Computed values

We ran HSE06 on Co8Ga [I4/mmm, No. 139] and found that its net magnetic moment is 13.91 μB/formula unit.